At the r2SCAN+D3(BJ)-ATM level, TaMoSiC3 (space group Cm, No. 8) shows a volume of 12.3 Å3/atom. At the HSE06 level, a defect pair of a germanium-site vacancy and the oxygen interstitial in zinc blende SiGe (space group F-43m, No. 216) (alloy with ordered site occupancy) (remark: the host may rearrange around v_Ge–O_i(-1); v_Ge–O_i can rearrange into a lower defect) shows a (−1/0) CTL above the VBM of 0.61 eV and a (−1/0) CTL below the CBM of 0.49 eV. At the r2SCAN+rVV10 with HSE06 band edges level, a strontium-site vacancy in Sr2MgBiSb (space group Cmc21, No. 36) (4a (0, 0.03, 0)) shows a (−1/0) CTL above the VBM of 0.03 eV, a (−1/0) CTL below the CBM of 1.15 eV, a (−2/−1) CTL above the VBM of 0.10 eV and a (−2/−1) CTL below the CBM of 1.08 eV. At the r2SCAN+rVV10 level, ZrRhGe (space group Pnma, No. 62) shows a formation energy per atom of -1.02 eV/atom. At the r²SCAN level, Ru4Ga3B2 (space group P4/mmm, No. 123) shows a dNN(Ru–B) of 2.15 Å, a dNN(Ga–B) of 2.33 Å, a nearest-neighbour spacing d(Ga–Ga) of 2.54 Å and a dNN(Ru–Ga) of 2.58 Å. At the r2SCAN with HSE06 band edges level, a sulfur-site vacancy in B1 calcium sulfide (remark: further charges may be stable) shows a number of unpaired electrons in the +2 charge state of 0.00, a number of unpaired electrons in the +1 charge state of 1 and a number of unpaired electrons in the 0 charge state of 0.00. At the Stillinger-Weber (force field) level, Hg4SSeTe2 (space group P3m1, No. 156) shows a lowest zone-center optical phonon frequency (negative if imaginary) of 28.40 cm^-1. At the HSE06 level, CsBaP (space group P4/nmm, No. 129) shows a calculated direct band gap of 1.75 eV and a calculated SOC-corrected band gap of 1.72 eV. According to HSE06, RhZr6Br15 (space group Im-3m) has a calculated direct band gap of 1.57 eV and a calculated SOC-corrected band gap of 1.52 eV. At the MACE-MPA-0 (machine-learned potential) level, Ni2AuIn2 (space group P3m1) shows a polycrystalline shear modulus in the Voigt-Reuss-Hill approximation of 38.07 GPa, a Hill Young's modulus EH of 101.5 GPa, an elastic constant C11 of 148.0 GPa, an elastic constant C12 of 90.91 GPa, an elastic constant C13 of 58.84 GPa and an elastic constant C33 of 205.1 GPa. At the r2SCAN+U level, SrCoF6 (space group C2/m, No. 12) shows an energy above the convex hull of 0.0 meV per atom and a mass per unit volume of 4.45 g/cc. At the r²SCAN level, Ti2TaO6 (space group P-31m, No. 162) shows a net spin moment of 0.11 Bohr magnetons per atom. According to PBEsol+DMFT, TiSi4C5 (space group I-4, No. 82) (+1.2% (001) biaxial strain) has a largest persistent d-electron local moment in the paramagnet of 0.031 μB and an instantaneous d-shell moment (maximum over sites) of 1.406 μB. According to HSE06, MgSc2Fe (space group P4/mmm, No. 123) (-2% (001) biaxial strain) has a calculated bandgap energy of 0.00 eV. At the r²SCAN level, La2CrPd3As4 (space group P-4m2, No. 115) shows a d ln M/d ln V of 0.35 and a bulk modulus (K) of 107 GPa. According to r2SCAN with spin–orbit coupling, conduction electrons in magnesium orthosilicate (Mg2SiO4) (space group Cmc21, No. 36) has an absolute Seebeck coefficient S(T = 600 K) at doping level N = 1e+18 cm⁻³ of -462 uV/K, an absolute Seebeck coefficient S(T = 600 K) at doping level N = 1e+19 cm⁻³ of -268 uV/K and an absolute Seebeck coefficient S(T = 600 K) at doping level N = 1e+20 cm⁻³ of -103 uV/K. According to r²SCAN, KEuW2O8 (space group C2/c) has a spacing between the uppermost valence band and the next one of like spin of 0.00 eV. At the r²SCAN level, lithium iron arsenide (LiFeAs) (space group P4/nmm, No. 129) shows a 1D u_rms(Li) at 298 K of 0.141 Å, a 1D u_rms(Fe) at 298 K of 0.086 Å and a 1D u_rms(As) at 298 K of 0.087 Å. At the r²SCAN level, shandite Ni3Sn2S2 shows an rms displacement of Ni along c at 298 K of 0.095 Å, a r.m.s. amplitude of thermal vibration of Ni transverse to the c-axis at T = 298 K of 0.102 Å, an rms displacement of Sn along c at 298 K of 0.101 Å, a r.m.s. amplitude of thermal vibration of Sn transverse to the c-axis at T = 298 K of 0.099 Å, an rms displacement of S along c at 298 K of 0.071 Å and a r.m.s. amplitude of thermal vibration of S transverse to the c-axis at T = 298 K of 0.090 Å. According to r²SCAN, NaAg3Br3I (space group P4/mmm) has a formation energy per atom of -0.82 eV/atom. At the HSE06 level, Cs2AgCl3 (012) (space group Pnma, No. 62) (top layer Cs, then AgCl2, Cs and Cl, from the bulk band edges) shows a surface ionization potential (IP) of 6.18 eV. At the r²SCAN level, Yb3Ni6Si2 (space group Im-3m, No. 229) shows a DOS at the Fermi level of 1.13 per eV per atom. At the r2SCAN+rVV10 shifted to the HSE06 gap level, C11H8N2OPbS (space group P-1, No. 2) shows a n(589 nm) at 35° from c of 1.78, a 589 nm refractive index along an indicatrix axis inclined at 28° to b of 2.11 and a refractive index n at 52° from [100] (λ = 589 nm) of 2.33. At the r²SCAN level, Sc6Ga2Al (space group Immm, No. 71) shows a shear modulus G of 50.4 GPa, an E-modulus of 123 GPa, a Poisson's ratio of 0.22, a mass per unit volume of 3.72 g/cc, a bulk modulus (K) of 72.9 GPa and an elastic anisotropy index Aᵁ of 0.17.